Simulation summary

melt-quenched amorphous Ge34As29Se37 by r2SCAN with HSE06's shift (remark: a learned potential made the glass) => n(1550 nm) 3.688
melt-quenched amorphous Si44Se56 by r2SCAN with HSE06's shift (remark: a learned potential made the glass) => n(1550 nm) 2.333
melt-quenched amorphous Si50Te50 by r2SCAN with HSE06's shift (remark: a learned potential made the glass) => n(1550 nm) 3.179
melt-quenched amorphous Ge44Sb25Te18Se13 by r2SCAN with HSE06's shift (remark: a learned potential made the glass) => n(1550 nm) 4.843
melt-quenched amorphous Ge40Si21Te21Se18 by r2SCAN with HSE06's shift (remark: a learned potential made the glass) => n(1550 nm) 4.017
melt-quenched amorphous Sb59Te30S11 by r2SCAN with HSE06's shift (remark: a learned potential made the glass) => n(1550 nm) 5.625
amorphous Si23Sb5S62Te10 by r2SCAN with HSE06's shift (remark: a learned potential made the glass) => n(1550 nm) 2.161